Computed values

DFT-PBEsol run on ZrSiC2 (No. 160), pressurized to 10 GPa finished: lowest optical phonon frequency at Γ (imaginary shown as negative) = 114.0 cm^-1